Calculated properties

When RbMgCuTe<sub>2</sub> [I-4m2, tetragonal] (+3% axial strain in the [110] direction) is calculated with LDA (remark: doubtful), the harmonic mean of the directional hole effective masses is 0.494 m0. When Rb<sub>4</sub>STe [R-3m, rhombohedral] is calculated with GGA-PBEsol (remark: doubtful), the harmonic mean of the directional hole effective masses is 2.347 m0. When Cs<sub>3</sub>VO<sub>2</sub>S<sub>2</sub> [Imm2, orthorhombic] is calculated with r²SCAN (remark: doubtful), the harmonic mean of the directional hole effective masses is 1.983 m0. When Pb2AcNaS4 [I-4m2] is calculated with r²SCAN, the harmonic mean of the directional hole effective masses is 0.333 m0. We ran r²SCAN on Rb2BaSn2Te4 [C2/m] (remark: doubtful) and found that its harmonic mean of the directional hole effective masses is 0.744 m0. We ran r²SCAN on La2HfN2S2 [I4/mmm] and found that its harmonic mean of the directional hole effective masses is 0.369 m0. When Fr<sub>2</sub>Cs<sub>3</sub>NaH<sub>6</sub> [Cm, monoclinic] is calculated with r²SCAN, the harmonic mean of the directional hole effective masses is 1.081 m0. We ran r²SCAN on C10HgMn2O10 [P-1] and found that its harmonic mean of the directional hole effective masses is 3.782 m0. When Na<sub>2</sub>TlSbO<sub>4</sub> [I-42m, tetragonal] is calculated with LAK, the harmonic mean of the directional hole effective masses is 2.162 m0. We ran r²SCAN+D3(BJ) on Cs2H2SSe [P-1] (remark: doubtful) and found that its harmonic mean of the directional hole effective masses is 1.198 m0. We ran r²SCAN on NaSeO<sub>4</sub> [P-1, triclinic] (remark: doubtful) and found that its harmonic mean of the directional hole effective masses is 7.505 m0. We ran TASK on GaBr<sub>2</sub>I [C2/m, monoclinic] and found that its harmonic mean of the directional hole effective masses is 2.514 m0. When CsCrS<sub>2</sub>O<sub>8</sub> [P-3, trigonal] is calculated with GGA-PBEsol (remark: doubtful), the harmonic mean of the directional hole effective masses is 7.557 m0. When Li<sub>2</sub>MgGeS<sub>2</sub>Se<sub>2</sub> [C2, monoclinic] is calculated with HSE (remark: doubtful), the harmonic mean of the directional hole effective masses is 0.732 m0. We ran r²SCAN+D3(BJ) on Ge<sub>2</sub>HCl<sub>5</sub> [P2<sub>1</sub>/c, monoclinic] and found that its harmonic mean of the directional hole effective masses is 2.842 m0. When Cu<sub>2</sub>ZnSiSe<sub>2</sub>Te<sub>2</sub> [C2, monoclinic] is calculated with r²SCAN, the harmonic mean of the directional hole effective masses is 0.268 m0, the G<sub>VRH</sub> is 29.28 GPa, the Young's modulus (Voigt–Reuss–Hill average) is 76.05 GPa, the ν<sub>H</sub> is 0.299 and the polycrystalline P-wave velocity is 4.292 km s⁻¹. When Li<sub>2</sub>HCl [R-3m, rhombohedral] is calculated with WC, the harmonic mean of the directional hole effective masses is 0.778 m0. We ran r²SCAN on Mg<sub>2</sub>SnBeSe<sub>4</sub> [C2/m, monoclinic] and found that its harmonic mean of the directional hole effective masses is 0.439 m0. When Ga<sub>4</sub>Al<sub>4</sub>Te<sub>3</sub>SeS<sub>4</sub> [P3m1, trigonal] (-4.5% axial strain in the [11-20] direction) is calculated with LDA (remark: doubtful), the harmonic mean of the directional hole effective masses is 0.276 m0. We ran TASK on MgZnS<sub>2</sub> [Pmc2<sub>1</sub>, orthorhombic] and found that its harmonic mean of the directional hole effective masses is 0.724 m0. When BaSr2Bi2 [P-3m1] is calculated with GLLB-SC, the harmonic mean of the directional hole effective masses is 0.248 m0. We ran HSE06+D3(BJ) on Sb2Se2ICl [C2/m] and found that its harmonic mean of the directional hole effective masses is 0.373 m0 and its SbSeCl–SbSeI mixing energy (R-3m endmembers as reference) is 0.145 meV atom⁻¹. When MgZn<sub>3</sub>STe<sub>2</sub>Se [Pmm2, orthorhombic] is calculated with r²SCAN, the harmonic mean of the directional hole effective masses is 0.346 m0, the highest phonon frequency at q = 0 for the cell used in the calculation is 294.5 cm-1 and the MgZn<sub>3</sub>SSe<sub>3</sub>–MgZn<sub>3</sub>STe<sub>3</sub> mixing energy (Pmm2 endmembers as reference) is 6.895 meV atom⁻¹. When H<sub>2</sub>Ca<sub>2</sub>O<sub>3</sub> [P-3m1, trigonal] (-0.8% axial strain in the [11-20] direction) is calculated with rev-vdW-DF2 (remark: doubtful), the harmonic mean of the directional hole effective masses is 1.521 m0. We ran LDA on CsNaTlPO<sub>4</sub> [I-4, tetragonal] (remark: doubtful) and found that its harmonic mean of the directional hole effective masses is 5.147 m0. We ran LDA on CdHgZn<sub>2</sub>Te<sub>4</sub> [I-4, tetragonal] and found that its harmonic mean of the directional hole effective masses is 0.116 m0, its G<sub>VRH</sub> is 20.09 GPa, its Young's modulus (Voigt–Reuss–Hill average) is 53.19 GPa, its elastic constant C<sub>11</sub> is 67.64 GPa and its elastic constant C<sub>12</sub> is 42.27 GPa. When Ag<sub>2</sub>ZnSiS<sub>2</sub>Se<sub>2</sub> [Fmm2, orthorhombic] is calculated with r²SCAN-L, the harmonic mean of the directional hole effective masses is 0.759 m0. When Mg<sub>3</sub>BeS<sub>4</sub> [R-3m, rhombohedral] is calculated with optPBE-vdW (remark: doubtful), the harmonic mean of the directional hole effective masses is 0.589 m0. When CsCdP [P63/mmc] is calculated with vdW-DF3-opt1 (remark: doubtful: the gap is so narrow that the bands may be inverted), the harmonic mean of the directional hole effective masses is 0.066 m0. When Sn3HfO8 [C222] is calculated with vdW-DF2 (remark: doubtful), the harmonic mean of the directional hole effective masses is 4.308 m0. When Ca<sub>2</sub>MgTe<sub>3</sub> [Cc, monoclinic] is calculated with GGA-PBEsol (remark: doubtful), the harmonic mean of the directional hole effective masses is 4.940 m0. When TiSn<sub>2</sub>Se<sub>3</sub>S<sub>3</sub> [R3, rhombohedral] is calculated with r²SCAN+D3(BJ) (remark: doubtful: the gap is so narrow that the bands may be inverted), the harmonic mean of the directional hole effective masses is 0.459 m0.